HgO (space group F-43m, cubic) by DFT-PBEsol → energy difference ΔE vs. the rock salt (B1) structure 18.83 meV per atom